Calculated properties

CdHg3Se2Te2 [No. 35] was studied in PET-OMat-S (machine-learned potential), where its conventional cell volume equals 538.5 Å³ and its number of formula units Z equals 2. Zr6CoIn2 [No. 189] was studied in r2SCAN, where its volume of the conventional unit cell equals 194.0 Å³, its number of atoms in the cell equals 9 and its volume per atom equals 21.56 Å³. Hf2ZrTiO8 [I-4] was studied in PBEsol, where its cell volume (24 atoms) equals 259.4 Å³ and its volume per atom equals 10.81 Å³. CdZn2O3 [No. 156] was studied in MACE-MPA-0 (machine-learned potential), where its unit cell volume equals 82.94 Å³ and its number of formula units Z equals 1. zircon-type BiVO4 was studied in PBEsol, where its cell volume V (24 atoms) equals 341.7 Å³. LaScAgAl [No. 216] was studied in r2SCAN, where its volume of the unit cell equals 387.8 Å³ and its number of atoms in the cell equals 16. TiAl3 [No. 25] was studied in PBE, where its cell volume (4 atoms) equals 64.98 Å³. BSe [No. 164] was studied in LDA, where its unit cell volume (4 atoms) equals 64.17 Å³. Within SevenNet-l3i5 (machine-learned potential), MnRh7 [No. 225] is found to have a unit cell volume of 450.5 Å³ and a number of atoms in the cell of 32. Within r2SCAN+rVV10, Ta4Ru2NiPdSn4 [No. 82] is found to have a cell volume V (24 atoms) of 456.4 Å³. Y2AgGa3 [P63/mmc] was studied in r2SCAN, where its unit cell volume (24 atoms) equals 498.0 Å³. La2AsBr2 [P-3m1] was studied in r2SCAN+D3(BJ), where its cell volume V equals 161.8 Å³ and its number of atoms in the cell equals 5. Hf4CN [No. 65] was studied in AM05, where its volume of the conventional unit cell equals 185.1 Å³ and its number of atoms in the cell equals 12. Pr2CuO4 [No. 139] was studied in PBEsol, where its unit cell volume equals 178.8 Å³, its number of formula units Z equals 2 and its volume per atom equals 12.77 Å³. Within r2SCAN, LaLuSc2O6 [No. 11] is found to have a unit cell volume (Z = 2) of 253.4 Å³. Ti3TaSi3Ge [No. 6] was studied in PET-OMat-S (machine-learned potential), where its cell volume (Z = 1) equals 122.9 Å³.